trigonal AlTeO3F (space group No. 143) by r2SCAN -> unit cell volume 105.8 Å³, number of atoms in the cell 6